We ran HSE06 on the (010) surface of Cd2ZnWO6 [P21/c] (5.5 Å film) and found that its valence band maximum below the vacuum level is 7.34 eV.
When the Ag₂HgGeS₄ (101) surface [I4̄2m] (outermost layer a half-occupied layer of Hg, subsurface S, from the bulk band edges) is calculated with HSE06, the valence band maximum below the vacuum level is 6.10 eV.
We ran r2SCAN on the barium manganese arsenide (001) surface [I4/mmm] and found that its valence band maximum below the vacuum level is 1.44 eV.
When the ordered Cd₀.₆Zn₀.₄Te₀.₂Se₀.₈ (152) surface [Imm2] (outermost layer Cd₂Se, subsurface CdZn₂TeSe₃, from the bulk band edges) is calculated with HSE06, the valence band maximum below the vacuum level is 5.58 eV.
We ran r2SCAN+rVV10 on the ordered Sn₀.₅Ge₀.₅Te (0001) surface [R3̄m] (outermost layer a half-occupied layer of Ge, subsurface Te, from the bulk band edges) and found that its valence band maximum below the vacuum level is 4.21 eV.
We ran HSE06 on the La₂Cu₂O₅ (010) surface [Pbam] (outermost layer O, subsurface La, from the bulk band edges) and found that its valence band maximum below the vacuum level is 5.51 eV.
We ran r2SCAN on the (010) surface of MgAl3As3Te [Pmn21] and found that its valence band maximum below the vacuum level is 5.45 eV.
When the Bi₂SeO₆ (110) surface [Ccce] (film thickness 5.3 Å) is calculated with PBEsol, the valence band maximum below the vacuum level is 6.37 eV.
We ran PBEsol on the Cs₂LuAgF₆ (110) surface [Fm3̄m] (film thickness 12.9 Å) and found that its valence band maximum below the vacuum level is 5.83 eV.
When a (111) slab of potassium tetrachloropalladate(II) [P4/mmm] (outermost layer Cl, subsurface K₂PdCl₂, from the bulk band edges) is calculated with HSE06, the valence band maximum below the vacuum level is 7.22 eV.
We ran r2SCAN on the In₂Ti₂O₇ (111) surface [C2/m] (outermost layer O, subsurface O and In, from the bulk band edges) and found that its valence band maximum below the vacuum level is 7.20 eV.
When the scheelite erbium orthovanadate (001) surface (film thickness 5.5 Å) is calculated with HISS, the valence band maximum below the vacuum level is 9.12 eV.
We ran r2SCAN+U on the (010) surface of Cs2Mn(SO4)2·6H2O [P21/c] (ending in O over OH, from the bulk band edges) and found that its valence band maximum below the vacuum level is 5.69 eV.
When the ordered Hg₀.₅Zn₀.₅Se₀.₅Te₀.₅ (100) surface [Pmn2₁] (film thickness 8.5 Å) is calculated with HSE06, the valence band maximum below the vacuum level is 5.78 eV.
We ran r2SCAN+U on the (011) surface of SrCo(CO3)2 [P-1] (ending in O over O and C, from the bulk band edges) and found that its valence band maximum below the vacuum level is 5.88 eV.
When the VIrGe (311) surface [F4̄3m] (outermost layer a half-occupied layer of Ir, subsurface Ge, from the bulk band edges) is calculated with r2SCAN, the valence band maximum below the vacuum level is 4.70 eV.
We ran r2SCAN on the (10-10) surface of BiTiTaO6 [P-31c] (ending in Ti (out of TiTa) over half a plane of O, half a plane of O, Ta (out of TiTa) and Bi2O4, from the bulk band edges) and found that its valence band maximum below the vacuum level is 5.51 eV.
We ran HSE06 on the (001) surface of AgInGa4Te8 [C2] (ending in half a plane of Te over Ga, Te and Te, from the bulk band edges) and found that its valence band maximum below the vacuum level is 5.08 eV.
When the tetragonal sodium alanate (101) surface (outermost layer H, subsurface H, Al and H, from the bulk band edges) is calculated with HSE06, the valence band maximum below the vacuum level is 8.22 eV.
When the ordered InAs₀.₂₅P₀.₇₅ (001) surface [Amm2] (outermost layer a half-occupied layer of In, subsurface AsP, from the bulk band edges) is calculated with HSE06, the valence band maximum below the vacuum level is 4.96 eV.
When the (001) surface of Bi2S6O21 [P-1] is calculated with r2SCAN+rVV10, the valence band maximum below the vacuum level is 9.29 eV.
We ran HSE06 on the Ba₃Sc₂WO₉ (101̄1) surface [P3̄m1] (outermost layer ScO₂, subsurface BaO, from the bulk band edges) and found that its valence band maximum below the vacuum level is 4.97 eV.
When the half-Heusler VRuSb (110) surface (film thickness 6.3 Å) is calculated with HISS, the valence band maximum below the vacuum level is 4.60 eV.
When the (001) surface of LaNbO4 [I41/a] (ending in 2 O over LaNb, from the bulk band edges) is calculated with r2SCAN, the valence band maximum below the vacuum level is 7.34 eV.